Calculated properties

RbPd2Se3 in R-3m by HSE06 => calculated minimum direct band gap 1.26 eV
Cs₄BaSb₂ in R3m by HSE06 => calculated minimum direct band gap 1.61 eV
LiLuTe₂ in R3̄m by HSE06 => calculated minimum direct band gap 3.17 eV
sodium cuprate(III) in C2/m by HSE06 => calculated minimum direct band gap 2.92 eV
AgHgAuS₂ in P2₁ by r2SCAN => calculated minimum direct band gap 0.96 eV
Li₃ICl₆ in P1̄ by HSE06 => calculated minimum direct band gap 3.36 eV
Na₃AlP₂ in Ibam by HSE06 => calculated minimum direct band gap 2.32 eV, crystallographic density Dx 1.95 g/cc, decomposition energy ΔEd (compound minus competing phases) -67 meV/atom; vs observed: density = 1.94 g/cm³ (orthorhombic, X-ray density)
Na₂AgSb in R3m by HSE06 => calculated minimum direct band gap 0.27 eV
CsCaLaTe₃ in Cmcm by HSE06 => calculated minimum direct band gap 2.52 eV
BaSrVO₄ in Cmcm by r2SCAN+U => calculated minimum direct band gap 1.14 eV
half-Heusler HfNiSn in F-43m by HSE06 => calculated minimum direct band gap 1.50 eV
KTlH2S2 in I4/m by HSE06 => calculated minimum direct band gap 2.75 eV
CaZrTeO₆ in Pna2₁ by HSE06 => calculated minimum direct band gap 4.92 eV
SrCaGe in Pnma by HSE06 => calculated minimum direct band gap 0.88 eV
Ca₄FeO₅ in R3̄m by r2SCAN+U => calculated minimum direct band gap 2.96 eV
Na₂SnS₃ in C2/c by r2SCAN => calculated minimum direct band gap 2.19 eV